orthorhombic Ba2IBrF2 (space group Pmma, no. 51) / HSEsol / M_tot 0.00 μB per formula unit
monoclinic TcScCa2O6 (space group P2_1/c, no. 14) / r2SCAN / M_tot 2.0 μB per formula unit
orthorhombic Pd2IrCo2 (space group Immm, no. 71) / r2SCAN / M_tot 5.57 μB per formula unit
tetragonal Pd5CaSi (space group P4/mmm, no. 123) / r2SCAN / M_tot 0.00 μB per formula unit
monoclinic W2O3F6 (space group C2, no. 5) / r²SCAN+U+rVV10 / M_tot 0.00 μB per formula unit
Ti5Cu6Al (space group Immm) / HSE06 (remark: another spin order may be lower) / M_tot 5.24 μB per formula unit
rhombohedral Nb20Cs4S41 (space group R3m, no. 160) / r²SCAN+rVV10 / M_tot 1.44 μB per formula unit
tetragonal ZnB2S4 (space group I-4, no. 82) / PBE / M_tot 0.00 μB per formula unit
monoclinic NbSe3 (space group P2_1/m, no. 11) / r2SCAN / M_tot 0.00 μB per formula unit
monoclinic MnLiSi2O6 (space group C2/c, no. 15) / r²SCAN+U / M_tot 0.00 μB per formula unit
hexagonal SnRbSb (space group P6_3mc, no. 186) / r²SCAN+rVV10 / M_tot 0.00 μB per formula unit
tetragonal SnPd6Co3Fe2 (space group P4/mmm, no. 123) / r2SCAN (remark: the magnetic order is undecided) / M_tot 12.1 μB per formula unit
Ba2CrTeO6 (space group Fm-3m) / PBEsol+SOC (remark: another spin order may be lower) / M_tot 3.63 μB per formula unit
monoclinic AlDy7S5 (space group C2/m, no. 12) / r2SCAN (remark: 4f moments left out) / M_tot 0.00 μB per formula unit
rhombohedral ScNb2MoC3H (space group R3m, no. 160) / r2SCAN / M_tot 0.00 μB per formula unit
monoclinic V2CrKO7 (space group P2/c, no. 13) / r²SCAN+U / M_tot 3.00 μB per formula unit
AlGeTe (space group R-3m) / r2SCAN / M_tot 0.00 μB per formula unit
MnFe3 (space group P4/mmm) / LDA (remark: other calculations of this phase find no net moment) / M_tot 6.94 μB per formula unit
orthorhombic BeNaH3 (space group Cmcm, no. 63) / r2SCAN / M_tot 0.00 μB per formula unit
2H-AgNiO2 (space group P63/mmc) / r²SCAN+rVV10 / M_tot 1.0 μB per formula unit
tetragonal NbRuBa2O6 (space group P4/mmm, no. 123) / RPBE (remark: another spin order may be lower) / M_tot 1.27 μB per formula unit
orthorhombic ZnY2GeO6 (space group Ibca, no. 73) / r2SCAN / M_tot 0.00 μB per formula unit
Na2PuAgSb2 (space group Pmc21) / r²SCAN+rVV10 / M_tot 0.00 μB per formula unit
triclinic AlKAs2O7 (space group P-1, no. 2) / r²SCAN+rVV10 / M_tot 0.00 μB per formula unit